Computed values

Calculations on N vacancy in SrC2O2N2 [R3c] (site 18b at 0.04 0.13 0.38) with HSE06 yield a transition level ε(1+/0) measured from the VBM of 3.02 eV, a donor ionization energy (1+/0) of 2.36 eV, an acceptor ionization energy (0/1-) of 4.28 eV and a transition level ε(0/1-) measured down from the CBM of 1.10 eV.
With r²SCAN+rVV10 with HSE06 band edges, we obtain for Sc$_{i}$ in ScPSe$_{3}$S [P$\bar{1}$, triclinic] a transition level ε(3+/2+) measured from the VBM of 0.67 eV, a transition level ε(3+/2+) measured down from the CBM of 1.33 eV, a transition level ε(2+/1+) measured from the VBM of 0.78 eV and a transition level ε(2+/1+) measured down from the CBM of 1.22 eV.